RbLi2OsCl8 in P-1 | r²SCAN+rVV10 shifted to the HSE06 gap | calculated offset of the absorption onset above the band gap: 0.00 eV | absorption threshold for vertical transitions at α = 10 μm⁻¹: 1.86 eV | direct contribution to the absorption coefficient at 589 nm: 21 per μm | ideal solar cell efficiency for a 0.5 μm thick absorber with direct absorption only: 29.0 %
Cu2CdSiTeS3 in #8 | r²SCAN | one-dimensional √⟨u²⟩ for Cd at 0 K: 4.6 pm | one-dimensional √⟨u²⟩ for Cd at 300 K: 12.7 pm | one-dimensional √⟨u²⟩ for Te at 0 K: 3.8 pm | one-dimensional √⟨u²⟩ for Te at 300 K: 10.0 pm
K4Ta3NbO12 in #229, under biaxial strain of -2% in the (111) plane | GGA-PBEsol | volume: 12.4 Å³/atom
RbYBe2F8 in #12 | r²SCAN | E_above_hull: 68 meV per atom | cohesive energy E_c: 5.35 eV/atom | density: 2.95 g/cm³